DFT results

Nb₆InGa (Pm3̄) by MACE-MPA-0 (machine-learned potential) => cell volume 145.0 Å³, number of atoms in the cell 8
CaV2O5 (Pmmn) by PET-OMat-S (machine-learned potential) => cell volume V (Z = 2) 211.1 Å³
HfSc₂Pt₂Ag₃ (Amm2) by r2SCAN-L => volume of the unit cell (16 atoms) 305.4 Å³
Ga₇TcSi₈O₂₈ (P1) by PBE0 => cell volume 491.9 Å³, number of atoms in the cell 44